At the r2SCAN+rVV10 level, RuI2Cl2 (space group Cmmm) shows a net moment of 0.15 μB per atom. According to r2SCAN+U+rVV10, CrH2F2 (space group C2/m) has a net moment of 0.00 μB per atom.